Task: estimate the r2SCAN result for Au4In3Sn (space group I4/mmm).
Answer: states at Fermi level with spin-orbit coupling 0.37 per eV per atom